First-principles data

With r2SCAN+rVV10 with HSE06 band edges, we obtain for Pbcn MgNb2O6(100) on Fd-3m Si(110) a VBO (MgNb₂O₆ relative to Si) of -3.54 eV and a CBO (MgNb₂O₆ relative to Si) of 0.529 eV.

Calculations on p-type carriers in SrLaAlS₄ (P2₁/m) with HSE06 + spin-orbit coupling yield a Seebeck coefficient (1e+18 cm⁻³ doping, 600 K) of 630 μV K⁻¹, a Seebeck coefficient (1e+19 cm⁻³ doping, 600 K) of 432 μV K⁻¹, a Seebeck coefficient (1e+20 cm⁻³ doping, 600 K) of 238 μV K⁻¹ and a Seebeck coefficient (1e+21 cm⁻³ doping, 600 K) of 64 μV K⁻¹.

With r2SCAN, we obtain for Ag₂ZnGa₃ (C2/m) an imaginary dielectric function ε2 (interband only) at 3 eV of 9.1 and an imaginary dielectric function ε2 (interband only) at 5 eV of 3.2.

Calculations on Mn₄SiO₄(TeO₃)Br₂ (P2₁/m) with r2SCAN+U+rVV10 yield a phonon free energy at 50 K of 59 meV atom⁻¹, a phonon free energy at 100 K of 56 meV atom⁻¹, a phonon free energy at 200 K of 43 meV atom⁻¹, a phonon free energy at 298 K of 21 meV atom⁻¹, a phonon free energy at 600 K of -84 meV atom⁻¹ and a phonon free energy at 1000 K of -278 meV atom⁻¹.

Calculations on Sr_Ag in AgTaS₃ (Cmcm) (in the growth that favours it most) with r2SCAN with HSE06 band edges yield a defect formation energy at mid-gap of 1.32 eV.

Calculations on ZrPtAl₂ (Pnma) with r2SCAN yield an ε′(633 nm) of 7.7 and an imaginary part of the dielectric function at 633 nm of 27.

With PBE0, we obtain for Lu on Hf's site next to Lu on Hf's site in monoclinic HfO2 (P21/c) an Eb for Lu_Hf⁻ + Lu_Hf⁻ -> (Lu_Hf–Lu_Hf)²⁻ (> 0 is attractive) of -0.20 eV.

Calculations on the (0001) surface of Ag6MnF12 (R-3) (ending in 3 F over 3 F and 3 Ag) with r2SCAN yield a specific surface energy of 0.23 J/m^2.

Calculations on a (100)-oriented surface of barium molybdate(VI) (BaMoO₄) (I4₁/amd) (O termination above BaMoO₂) with r2SCAN yield a specific surface energy of 0.29 J/m^2.

Calculations on Al2PbBr6 (R3) with r2SCAN+D3(BJ) yield a volume per atom of 33.5 Å^3/atom.

With PBEsol, we obtain for a (101̄0)-oriented surface of Sc₂InN (P6₃/mmc) (14.0 Å film) a specific surface energy of 1.79 J/m^2.

With r2SCAN+rVV10, we obtain for Ba2CuZrS5 (Cmc21) a bulk elastic modulus of 49 GPa.

Calculations on La2Co3Ni (R-3m) with r2SCAN yield a magnitude of CQ(Co) of 19.9 MHz, a highest nuclear quadrupole resonance frequency of cobalt of 3.95 MHz, an electric field gradient Vzz at Ni of -4.17 ×10²¹ V/m², a nickel electric field gradient (EFG) asymmetry parameter of 0.00, a magnitude of CQ(Ni) of 16.3 MHz and a highest nuclear quadrupole resonance frequency of nickel of 8.16 MHz.

Calculations on AgCuSc₂Se₄ (I4̄2m) with PET-OMAD-S (machine-learned potential) yield a volume per atom of 24.9 Å^3/atom.

With r2SCAN + spin-orbit coupling, we obtain for Ba2BiO4 (P1) (remark: The undoped crystal's own electrons and holes change the coefficient by 10 μV/K or more up to 10¹⁹ per cm³ at 300 K, up to 10²⁰ at 600 K and up to 10²⁰ at 900 K, and the second set's often at heavier doping and lower temperature too. Those values, of which some even have their sign reversed, hang on the gap, and on giving electrons and holes the same relaxation time. r2SCAN usually makes a gap too narrow. HSE06 gives these bands a gap of 0.59 eV) an intrinsic thermopower along the most conductive direction at 300 K of -180 μV K⁻¹, an intrinsic thermopower along the most conductive direction at 600 K of -120 μV K⁻¹, an intrinsic thermopower along the most conductive direction at 900 K of -101 μV K⁻¹, a Seebeck coeff. (intrinsic, 2nd most conductive direction, 300 K) of -158 μV K⁻¹, a Seebeck coeff. (intrinsic, 2nd most conductive direction, 600 K) of -105 μV K⁻¹ and a Seebeck coeff. (intrinsic, 2nd most conductive direction, 900 K) of -93 μV K⁻¹.

Calculations on ordered Mg₀.₂₅Zn₀.₇₅Se (I4̄2m) with phonons at Γ and the response to a field (r2SCAN+rVV10) yield a total (electronic + ionic) dielectric constant passed to AMSET of 8.6 and an effective POP energy of 33 meV.